- BaBi (P63/mmc): r²SCAN unit cell volume (4 atoms) 181.9 Å³, volume per atom 45.47 Å³